compound, symmetry, system, functional, result
P4SeO7, #2, at 4 GPa, rev-vdW-DF2, first-shell O bond distance (max.) 1.720 angstrom; relative change in volume ΔV/V0 -15.45 %
Sr2SnO4, #64, -3% biaxial strain in the (100) plane, HSE, first-shell O bond distance (max.) 2.043 angstrom; ε⊥ (normal to the (100) plane) 2.514 %